Simulation summary

We ran G0W0 from HSE06 on Zn2V3O8 (space group P63mc) and found that its smallest same-spin direct gap from G0W0 on top of HSE06 is 2.56 eV, its energy separation between spin-up and spin-down conduction band minima from one-shot GW on HSE06 is 0.35 eV, its HSE06+G0W0 band gap is 2.54 eV and its valence band edge spin splitting (HSE06+G0W0) is 1.42 eV.
When 4H-barium manganite is calculated with G0W0 from HSE06, the smallest same-spin direct gap from G0W0 on top of HSE06 is 3.95 eV, the energy separation between spin-up and spin-down conduction band minima from one-shot GW on HSE06 is 0.00 eV, the HSE06+G0W0 band gap is 3.95 eV and the valence band edge spin splitting (HSE06+G0W0) is 0.00 eV.